| crystal | space group | theory | result |
|---|---|---|---|
| Hf<sub>3</sub>Zr<sub>3</sub>B<sub>3</sub>N<sub>2</sub> | Cm | PET-OMat-S (machine-learned potential) | unit cell volume (Z = 2) 319.7 Å³ |
| MgN<sub>2</sub> | I4/mmm | DFT-PBE | unit-cell volume (Z = 2) 60.81 Å³ |